At the r2SCAN meta-GGA level, tetragonal barium titanium tantalum oxide Ba4TiTa3O12 [P4/mmm, no. 123] shows a net magnetic moment per formula unit of 0.00 μB.
According to RPBE, austenitic GaMnNi2 has a total magnetic moment of 4.17 μB/formula unit.